DFT-PBEsol gives a (010) slab of SrPt2SnAs (space group P21/m) (film thickness 8.9 Å) a calculated electronic band gap of 0.0 eV.
revPBE0 predicts that Bi2O2Se (bismuth oxyselenide) (space group I4/mmm) (uniaxial strain ∥ [100]: -2.4%) has a calculated electronic band gap of 1.8 eV.
hybrid DFT (HSE06) gives CaFeSiO5 (space group C2/c) a calculated electronic band gap of 1.0 eV.
r2SCAN+rVV10 predicts that CS2 (space group Cmce) has a calculated electronic band gap of 3.1 eV.